a-Al2SiO5, Ag_{i} by hybrid DFT (HSE06) (remark: this method missed its lab check; a learned potential made the glass; HSE06 spreads holes too much in silica) → standard deviation over sites of the vertical charge transition level above the VBM, charge 0 to +1 0.30 eV, standard deviation over sites of the vertical charge transition level above the VBM, charge 0 to -1 0.15 eV, standard deviation over sites of the vertical charge transition level above the VBM, charge -1 to 0 0.36 eV
a-Si2N2O, N_{i} by hybrid DFT (HSE06) (remark: this method missed its lab check in oxides; a learned potential made the glass; only 2 of 6 sites gave a value) → standard deviation over sites of the vertical charge transition level above the VBM, charge -1 to 0 0.42 eV